DFT results

We ran PBE+D3(BJ) on ordered Cd0.25Zn0.75Se0.75Te0.25 (Pmm2, No. 25) and found that its conventional cell volume is 205.8 Å³ and its number of atoms in the cell is 8.
We ran PBEsol on Au2Ir (I4/mmm, No. 139) and found that its conventional cell volume is 95.94 Å³, its number of atoms in the cell is 6 and its volume per atom is 15.99 Å³.
When HfVAt6 (P-31m) is calculated with r2SCAN+rVV10, the conventional cell volume is 319.8 Å³, the number of atoms in the cell is 8 and the volume per atom is 39.97 Å³.
When SnZrBa2O6 (Fm-3m, No. 225) is calculated with PBEsol, the conventional cell volume is 572.0 Å³, the number of formula units Z is 4 and the volume per atom is 14.30 Å³.